DFT results

## cuprous iodide (space group P-3m1, trigonal)
r2SCAN results
net magnetic moment: 0.00 μB per formula unit

## CaNiAl9 (space group P63/mmc)
r2SCAN results
net magnetic moment: 0.00 μB per formula unit

## Co3Rh (space group C2/m)
r2SCAN results
net magnetic moment: 6.7 μB per formula unit

## L21 Ni2TiGa
PBE+D3 results
net magnetic moment: 0.00 μB per formula unit

## scandium manganese iron oxide Sc2MnFeO6 (space group R3, rhombohedral)
PBE results
remark: another spin order may be lower
net magnetic moment: 1.0 μB per formula unit

## LaRuAsO (space group P4/nmm)
r2SCAN+rVV10 results
net magnetic moment: 0.00 μB per formula unit

## ZnF2 (space group P3121)
r2SCAN results
net magnetic moment: 0.00 μB per formula unit

## intermetallic Co2FePb (space group Fm-3m, cubic)
AM05 results
net magnetic moment: 5.56 μB per formula unit

## lithium ruthenium tin oxide Li2RuSnO6 (space group Pnn2, orthorhombic)
PBEsol results
remark: another spin order may be lower
net magnetic moment: 1.95 μB per formula unit

## CaNi2O5 (space group Pmmn)
vdW-DF2 results
remark: other calculations of this phase find no net moment
net magnetic moment: 1.98 μB per formula unit

## caesium niobate (space group P-421c, tetragonal)
r2SCAN results
net magnetic moment: 0.00 μB per formula unit

## thulium zirconium nitride Tm2ZrN3 (space group P-3m1, trigonal)
r2SCAN results
remark: 4f moments left out
net magnetic moment: 0.00 μB per formula unit

## Hf4PdCu (space group Cmmm)
r2SCAN results
net magnetic moment: 0.00 μB per formula unit

## GePo (space group R3m, rhombohedral)
r2SCAN+rVV10 results
net magnetic moment: 0.00 μB per formula unit

## RbNb(BO3)2 (space group R-3m, rhombohedral)
r2SCAN results
net magnetic moment: 0.00 μB per formula unit

## trigonal barium silicide (space group P-3m1, trigonal)
r2SCAN results
net magnetic moment: 0.00 μB per formula unit